First-principles data

Ca3ZnO4 (Pmn21), n-type carriers / HSE06 with spin–orbit coupling / absolute Seebeck coefficient S(T = 600 K) at doping level N = 1e+18 cm⁻³ -472 μV K⁻¹ / absolute Seebeck coefficient S(T = 600 K) at doping level N = 1e+19 cm⁻³ -278 μV K⁻¹ / absolute Seebeck coefficient S(T = 600 K) at doping level N = 1e+20 cm⁻³ -109 μV K⁻¹